compound & space group & case & theory & remark & result \\
\hline
γ-CuTi-type ZrAg & - & at 12 GPa & RPBE & - & density of states within about 0.2 eV of the Fermi level 0.537 states/eV per atom; mean Fermi velocity 5.162 10⁵ m/s \\
ZrVB₂ & P4/mmm, #123 & in the ZrVC₂ lattice & LDA & - & computed band gap 0.00 eV \\
TiSnSe₄ & P2/m, #10 & two-dimensional structure, 1-layer slab & r2SCAN+SOC & doubtful: it includes the strain energy of another functional's geometry & cleavage energy 0.02 J/m² \\
K₂SnGeF₆ & R3, #146 & - & HSE06 & - & computed band gap 4.81 eV \\